{"compound": "Ta3Co5", "space_group": "Cmmm", "method": "MACE-MPA-0 (machine-learned potential)", "unit cell volume [Å³]": 211.2, "number of atoms in the cell": 16}
{"compound": "Si2GeSn", "space_group": "P3m1", "method": "PBEsol", "unit cell volume [Å³]": 96.24, "number of atoms in the cell": 4}
{"compound": "InRhLi2O4", "space_group": "P-3m1", "method": "r2SCAN", "unit cell volume (8 atoms) [Å³]": 101.7}
{"compound": "Zr2HfCN2", "space_group": "P-3m1", "method": "PET-OMat-S (machine-learned potential)", "unit cell volume [Å³]": 74.00, "number of formula units Z": 1}